{"compound": "Nb12MoIn3", "space_group": "Pmmm", "method": "r2SCAN", "plasma frequency [eV]": 2.83, "rms Fermi velocity [×10⁵ m/s]": 2.41, "resistivity times mean free path [×10⁻¹⁶ Ω m²]": 16.1, "lowest plasma frequency [eV]": 2.68, "highest plasma frequency [eV]": 2.94, "resistivity times mean free path along best axis [×10⁻¹⁶ Ω m²]": 14.7}
{"compound": "La2Rh2Al", "space_group": "C2/c", "method": "r2SCAN", "plasma frequency [eV]": 2.24, "rms Fermi velocity [×10⁵ m/s]": 3.36, "resistivity times mean free path [×10⁻¹⁶ Ω m²]": 35.9, "lowest plasma frequency [eV]": 1.96, "highest plasma frequency [eV]": 2.50, "resistivity times mean free path along best axis [×10⁻¹⁶ Ω m²]": 28.9}
{"compound": "Mn4P3", "space_group": "C2/m", "method": "r2SCAN", "plasma frequency [eV]": 2.13, "rms Fermi velocity [×10⁵ m/s]": 2.39, "resistivity times mean free path [×10⁻¹⁶ Ω m²]": 27.7, "lowest plasma frequency [eV]": 1.67, "highest plasma frequency [eV]": 2.44, "resistivity times mean free path along best axis [×10⁻¹⁶ Ω m²]": 21.6}
{"compound": "Na2CaUTe4", "space_group": "P2/m", "method": "r²SCAN+rVV10", "plasma frequency [eV]": 1.21, "rms Fermi velocity [×10⁵ m/s]": 2.63, "resistivity times mean free path [×10⁻¹⁶ Ω m²]": 108, "lowest plasma frequency [eV]": 0.18, "highest plasma frequency [eV]": 1.95, "resistivity times mean free path along best axis [×10⁻¹⁶ Ω m²]": 48.9}
{"compound": "Sc2Ir5AlSi2", "space_group": "P4/mbm", "method": "r2SCAN", "plasma frequency [eV]": 4.44, "rms Fermi velocity [×10⁵ m/s]": 6.69, "resistivity times mean free path [×10⁻¹⁶ Ω m²]": 17.6, "lowest plasma frequency [eV]": 1.77, "highest plasma frequency [eV]": 7.28, "resistivity times mean free path along best axis [×10⁻¹⁶ Ω m²]": 6.85}
{"compound": "Nb5Pt3O", "space_group": "P6_3/mcm", "method": "r2SCAN", "plasma frequency [eV]": 2.84, "rms Fermi velocity [×10⁵ m/s]": 2.57, "resistivity times mean free path [×10⁻¹⁶ Ω m²]": 19.1, "lowest plasma frequency [eV]": 1.97, "highest plasma frequency [eV]": 4.05, "resistivity times mean free path along best axis [×10⁻¹⁶ Ω m²]": 11.6}
{"compound": "Ba2In2Bi2P", "space_group": "C2/m", "method": "r²SCAN+rVV10", "plasma frequency [eV]": 4.52, "rms Fermi velocity [×10⁵ m/s]": 9.80, "resistivity times mean free path [×10⁻¹⁶ Ω m²]": 25.1, "lowest plasma frequency [eV]": 1.06, "highest plasma frequency [eV]": 5.68, "resistivity times mean free path along best axis [×10⁻¹⁶ Ω m²]": 16.0}
{"compound": "BaPt2Ge", "space_group": "Pnma", "method": "r2SCAN", "plasma frequency [eV]": 2.58, "rms Fermi velocity [×10⁵ m/s]": 3.68, "resistivity times mean free path [×10⁻¹⁶ Ω m²]": 30.0, "lowest plasma frequency [eV]": 1.82, "highest plasma frequency [eV]": 3.40, "resistivity times mean free path along best axis [×10⁻¹⁶ Ω m²]": 17.8}
{"compound": "Sc5CCl8", "space_group": "C2/m", "method": "r2SCAN", "plasma frequency [eV]": 1.89, "rms Fermi velocity [×10⁵ m/s]": 2.95, "resistivity times mean free path [×10⁻¹⁶ Ω m²]": 42.5, "lowest plasma frequency [eV]": 0.30, "highest plasma frequency [eV]": 3.23, "resistivity times mean free path along best axis [×10⁻¹⁶ Ω m²]": 14.6}
{"compound": "V2Rh3", "space_group": "Immm", "method": "r2SCAN", "plasma frequency [eV]": 5.33, "rms Fermi velocity [×10⁵ m/s]": 3.97, "resistivity times mean free path [×10⁻¹⁶ Ω m²]": 7.68, "lowest plasma frequency [eV]": 3.62, "highest plasma frequency [eV]": 6.71, "resistivity times mean free path along best axis [×10⁻¹⁶ Ω m²]": 4.95}
{"compound": "ScPt2ZnGa2", "space_group": "P-3m1", "method": "r2SCAN", "plasma frequency [eV]": 6.07, "rms Fermi velocity [×10⁵ m/s]": 7.45, "resistivity times mean free path [×10⁻¹⁶ Ω m²]": 10.4, "lowest plasma frequency [eV]": 5.55, "highest plasma frequency [eV]": 6.32, "resistivity times mean free path along best axis [×10⁻¹⁶ Ω m²]": 9.99}
{"compound": "La3AgAl3Ge2", "space_group": "P-62m", "method": "r2SCAN", "plasma frequency [eV]": 2.64, "rms Fermi velocity [×10⁵ m/s]": 3.72, "resistivity times mean free path [×10⁻¹⁶ Ω m²]": 27.8, "lowest plasma frequency [eV]": 2.03, "highest plasma frequency [eV]": 2.90, "resistivity times mean free path along best axis [×10⁻¹⁶ Ω m²]": 24.1}
{"compound": "CaMgSi2", "space_group": "Pnma", "method": "r2SCAN", "plasma frequency [eV]": 2.40, "rms Fermi velocity [×10⁵ m/s]": 6.18, "resistivity times mean free path [×10⁻¹⁶ Ω m²]": 57.8, "lowest plasma frequency [eV]": 0.76, "highest plasma frequency [eV]": 3.95, "resistivity times mean free path along best axis [×10⁻¹⁶ Ω m²]": 22.5}
{"compound": "Cu3ZrSe4", "space_group": "Amm2", "method": "r2SCAN", "plasma frequency [eV]": 2.64, "rms Fermi velocity [×10⁵ m/s]": 3.40, "resistivity times mean free path [×10⁻¹⁶ Ω m²]": 25.1, "lowest plasma frequency [eV]": 2.50, "highest plasma frequency [eV]": 2.86, "resistivity times mean free path along best axis [×10⁻¹⁶ Ω m²]": 21.3}
{"compound": "BaPdAg2In4", "space_group": "R-3m", "method": "r2SCAN", "plasma frequency [eV]": 4.98, "rms Fermi velocity [×10⁵ m/s]": 7.64, "resistivity times mean free path [×10⁻¹⁶ Ω m²]": 16.1, "lowest plasma frequency [eV]": 1.99, "highest plasma frequency [eV]": 5.93, "resistivity times mean free path along best axis [×10⁻¹⁶ Ω m²]": 11.7}
{"compound": "Ca2AgAl4Si3", "space_group": "P-4m2", "method": "r2SCAN", "plasma frequency [eV]": 4.64, "rms Fermi velocity [×10⁵ m/s]": 6.01, "resistivity times mean free path [×10⁻¹⁶ Ω m²]": 16.1, "lowest plasma frequency [eV]": 1.82, "highest plasma frequency [eV]": 5.53, "resistivity times mean free path along best axis [×10⁻¹⁶ Ω m²]": 11.8}